Computed values

## O4 W1 Zr1 (space group I41/amd)
r2SCAN results
net moment: 0.00 μB per atom

## Ruddlesden-Popper Ca3Ti2O7, neutral titanium vacancy defect, Ti-rich
r2SCAN results
change of net moment: 0.0 μB